r²SCAN+rVV10 with HSE06 band edges predicts that the Ba2ZnBi2(010)/hexagonal CdS(11-20) heterointerface has a valence band offset Ev(Ba2ZnBi2) − Ev(CdS) of 1.83 eV and a conduction band offset Ec(Ba2ZnBi2) − Ec(CdS) of -0.33 eV.

r²SCAN+rVV10 with HSE06 band edges gives I4mm Pb2ZrTiO6(100) [perovskite (110)] on Pnma Na2S5(110) a valence band offset Ev(Pb2ZrTiO6) − Ev(Na2S5) of -1.03 eV.

r²SCAN+rVV10 with HSE06 band edges gives the SrY2O4(001)/Ca2GeO4(100) heterointerface a valence band offset Ev(SrY2O4) − Ev(Ca2GeO4) of 0.73 eV and a conduction band offset Ec(SrY2O4) − Ec(Ca2GeO4) of 0.58 eV.

r²SCAN+rVV10 with HSE06 band edges predicts that the As2Se3(010)/SiC(110) (F-43m) heterointerface has a valence band offset Ev(As2Se3) − Ev(SiC) of 0.81 eV and a conduction band offset Ec(As2Se3) − Ec(SiC) of 0.55 eV.

r²SCAN+rVV10 with HSE06 band edges gives P-62m CaAgP(0001) on Fm-3m Na2O(111) a valence band offset Ev(CaAgP) − Ev(Na2O) of 2.70 eV and a conduction band offset Ec(CaAgP) − Ec(Na2O) of -0.75 eV.

r²SCAN+rVV10 with HSE06 band edges predicts that the BAs(110)/GeS(100) heterointerface has a valence band offset Ev(BAs) − Ev(GeS) of -0.0696 eV and a conduction band offset Ec(BAs) − Ec(GeS) of -0.00379 eV.

r²SCAN+rVV10 with HSE06 band edges gives Pm-3m RbCaF3(110) on Pnma Sb2S3(100) a valence band offset Ev(RbCaF3) − Ev(Sb2S3) of -3.89 eV and a conduction band offset Ec(RbCaF3) − Ec(Sb2S3) of 3.04 eV.

r²SCAN+rVV10 with HSE06 band edges gives Fm-3m RbH(100) on Fm-3m MgO(100) a valence band offset Ev(RbH) − Ev(MgO) of 0.778 eV and a conduction band offset Ec(RbH) − Ec(MgO) of -2.01 eV.

r²SCAN+rVV10 with HSE06 band edges predicts that the Bi2O2Se(103)/Ba2BiSbO6(11-20) heterointerface has a valence band offset Ev(Bi2O2Se) − Ev(Ba2BiSbO6) of 0.506 eV and a conduction band offset Ec(Bi2O2Se) − Ec(Ba2BiSbO6) of -1.25 eV.

r²SCAN+rVV10 with HSE06 band edges predicts that the CaMg2N2(0001)/hexagonal BN(0001) heterointerface has a valence band offset Ev(CaMg2N2) − Ev(BN) of 3.85 eV and a conduction band offset Ec(CaMg2N2) − Ec(BN) of 1.64 eV.

r²SCAN+rVV10 with HSE06 band edges gives the cubic HfO2(110)/AlInP2(100) [zincblende (110)] heterointerface a valence band offset Ev(HfO2) − Ev(AlInP2) of -3.18 eV and a conduction band offset Ec(HfO2) − Ec(AlInP2) of 0.07 eV.

r²SCAN+rVV10 with HSE06 band edges gives the CaMg2N2(0001)/SrTa4O11(11-20) heterointerface a valence band offset Ev(CaMg2N2) − Ev(SrTa4O11) of 2.12 eV and a conduction band offset Ec(CaMg2N2) − Ec(SrTa4O11) of 0.52 eV.

r²SCAN+rVV10 with HSE06 band edges predicts that C2/c Ta2O5(110) on Pm-3m SrTiO3(100) has a valence band offset Ev(Ta2O5) − Ev(SrTiO3) of -0.27 eV and a conduction band offset Ec(Ta2O5) − Ec(SrTiO3) of 1.08 eV.

r²SCAN+rVV10 with HSE06 band edges gives the ScAl3C3(0001)/LaYO3(110) heterointerface a valence band offset Ev(ScAl3C3) − Ev(LaYO3) of 3.95 eV and a conduction band offset Ec(ScAl3C3) − Ec(LaYO3) of -1.68 eV.

r²SCAN+rVV10 with HSE06 band edges gives the Al2Ge2O7(11-1)/CsAu(110) heterointerface a valence band offset Ev(Al2Ge2O7) − Ev(CsAu) of -4.15 eV and a conduction band offset Ec(Al2Ge2O7) − Ec(CsAu) of 0.44 eV.

r²SCAN+rVV10 with HSE06 band edges predicts that the InGaP2(112) [zincblende (110)]/AlInP2(100) [zincblende (110)] heterointerface, fit 3 (remark: not checked against measurements) has a valence band offset Ev(InGaP2) − Ev(AlInP2) of 0.28 eV and a conduction band offset Ec(InGaP2) − Ec(AlInP2) of -0.12 eV.